## Cu₃CS₄ (I4̄2m, #121)
r²SCAN+D3(BJ) results
volume of the unit cell (Z = 2): 241.3 Å³
volume per atom: 15.08 Å³

## Mo₂WS₄Te₂ (P3m1, #156)
r²SCAN+D3(BJ) results
unit cell volume (9 atoms): 186.8 Å³
volume per atom: 20.76 Å³

## Y8AlSb3Te4 (R-3m)
MACE-MPA-0 (machine-learned potential) results
conventional cell volume (hexagonal axes): 1420 Å³
number of atoms in the cell: 48
volume per atom: 29.59 Å³

## CTe2 (P42/mnm)
optB88-vdW results
cell volume (Z = 2): 221.8 Å³

## MgMnSn (P4/nmm)
PET-OMat-S (machine-learned potential) results
unit cell volume: 120.5 Å³
number of atoms in the cell: 6

## half-Heusler SnPdTi
MACE-MPA-0 (machine-learned potential) results
unit cell volume: 239.5 Å³
number of atoms in the cell: 12

## 1T-tungsten(IV) telluride
rVV10 results
unit cell volume: 80.35 Å³
number of atoms in the cell: 3

## CuCr2O6 (P-1)
DFT (r2SCAN) results
volume of the unit cell (Z = 1): 109.4 Å³
volume per atom: 12.16 Å³

## Zn₂CdO₃ (Immm, #71)
DFT-PBEsol results
volume of the unit cell: 130.8 Å³
number of formula units Z: 2
volume per atom: 10.90 Å³

## Hg₅S₂Se₂Te (I4̄m2, #119)
PET-MAD-S 1.6 (machine-learned potential) results
unit cell volume: 586.5 Å³
number of formula units Z: 2

## alpha-elemental tin (Fd3̄m, #227)
GFN1-xTB (tight binding) results
cell volume V: 275.4 Å³
number of atoms in the cell: 8

## strontium monoxide (P6₃/mmc, #194)
r²SCAN+rVV10 results
volume of the unit cell (8 atoms): 135.0 Å³

## BaO₃ (Aea2, #41)
DFT (r2SCAN) results
unit cell volume (Z = 4): 268.2 Å³

## GeSi₂O₆ (C222, #21)
DFT-PBEsol results
volume of the conventional unit cell: 263.8 Å³
number of atoms in the cell: 18
volume per atom: 14.66 Å³

## ZrHfCN (Pmm2, #25)
DFT-PBE results
unit cell volume (Z = 2): 99.04 Å³

## GaSb₄P₂As₃ (I4̄m2, #119)
r²SCAN+rVV10 results
volume of the conventional unit cell (Z = 2): 549.1 Å³

## GeSn₄S₂Te₃ (I4mm, #107)
DFT-PBEsol results
cell volume: 548.6 Å³
number of formula units Z: 2

## Ga₈Au₄ReMn₃ (Fmm2, #42)
DFT-PBEsol results
unit cell volume (64 atoms): 986.9 Å³

## GaSe (P63/mmc)
rev-vdW-DF2 results
volume of the unit cell (Z = 2): 86.34 Å³

## GaInTe₂ (I222, #23)
MACE-MPA-0 (machine-learned potential) results
unit cell volume: 500.6 Å³
number of formula units Z: 4
volume per atom: 31.29 Å³

## MgV3N (Pm-3m)
SevenNet-0 (machine-learned potential) results
unit cell volume (5 atoms): 61.98 Å³

## PbGeAs₂ (I4̄2d, #122)
DFT-PBEsol results
unit-cell volume: 404.4 Å³
number of formula units Z: 4

## lanthanum yttriate (P3m1, #156)
DFT-PBEsol results
unit cell volume: 73.13 Å³
number of formula units Z: 1

## SnZnTi₄C₂ (P6̄m2, #187)
DFT (r2SCAN) results
unit cell volume (Z = 1): 114.3 Å³
volume per atom: 14.29 Å³

## SrW2O7 (P-1)
DFT (r2SCAN) results
cell volume (Z = 4): 565.6 Å³
volume per atom: 14.14 Å³

## Mo₁₅S₁₉ (P6₃/m, #176)
DFT (r2SCAN) results
unit cell volume (Z = 2): 1416 Å³

## NaCl-type gadolinium(III) nitride
r²SCAN0 results
unit-cell volume (8 atoms): 123.4 Å³
volume per atom: 15.42 Å³

## Sc5Os4In (P4/m)
DFT (r2SCAN) results
cell volume: 174.1 Å³
number of atoms in the cell: 10

## zinc blende mercury(II) selenide (F4̄3m, #216)
hybrid DFT (HSE06) results
conventional cell volume (8 atoms): 235.9 Å³

## ordered Sc₂Te₂.₇₅Se₀.₂₅ (C2, #5)
MACE-MPA-0 (machine-learned potential) results
unit-cell volume (40 atoms): 1208 Å³
volume per atom: 30.20 Å³

## Bi₄PtNi₃La₄ (P4̄3m, #215)
MACE-MPA-0 (machine-learned potential) results
conventional cell volume: 312.2 Å³
number of formula units Z: 1
volume per atom: 26.02 Å³

## Hf4CN2 (I-4m2)
r²SCAN+D3(BJ)-ATM+SOC results
unit cell volume (14 atoms): 188.3 Å³